Simulation summary

We ran GGA-PBE on wurtzite lithium fluoride (space group P6₃mc, hexagonal) and found that its unit-cell volume is 41.30 Å³ and its number of formula units Z is 2.

We ran r²SCAN on the Zr-Cu compound ZrCu (space group P6̄m2, hexagonal) and found that its unit-cell volume is 35.74 Å³ and its number of formula units Z is 1.

We ran HISS+SOC on Pb2Be4S3Se3 (space group P3m1) and found that its cell volume V (12 atoms) is 251.6 Å³ and its volume per atom is 20.97 Å³.

We ran r2SCAN+U on CsKWF₆ (cesium potassium tungsten fluoride) (space group P3̄1c, trigonal) and found that its unit cell volume (Z = 2) is 410.4 Å³.

When the Ta-Ru compound Ta₅Ru (space group Cmmm, orthorhombic) is calculated with r²SCAN, the cell volume V is 205.2 Å³ and the number of atoms in the cell is 12.

When Sr₂NiAgSi₆ (strontium nickel silver silicide) (space group Amm2, orthorhombic) is calculated with SG4, the unit cell volume is 358.2 Å³, the number of atoms in the cell is 20 and the volume per atom is 17.91 Å³.

We ran HSE12s on the Fe-Pt-Mn-Ni compound Fe₃Pt₆Mn₂Ni (space group C2/m, monoclinic) (remark: not the ground state) and found that its conventional cell volume is 357.6 Å³ and its number of formula units Z is 2.

We ran GGA-PBEsol on KAlSnO₄ (potassium aluminum tin oxide) (space group P31c, trigonal) and found that its conventional cell volume is 243.4 Å³ and its number of atoms in the cell is 14.

When the Ti-Ir-Ni-Zn compound TiIrNiZn (space group I4̄m2, tetragonal) is calculated with GGA-PBEsol, the unit cell volume is 104.8 Å³ and the number of atoms in the cell is 8.

When SnO₂ (tin(IV) oxide) (space group P3₂21, trigonal) is calculated with r²SCAN, the cell volume is 150.6 Å³ and the number of formula units Z is 3.

We ran r²SCAN on MgAl2O4 (space group Imma) and found that its unit cell volume is 259.6 Å³, its number of atoms in the cell is 28 and its volume per atom is 9.270 Å³.

When Bi₁₂HfO₂₀ (bismuth hafnium oxide) (space group I23, cubic) is calculated with GGA-PBEsol, the unit cell volume is 1056 Å³ and the number of formula units Z is 2.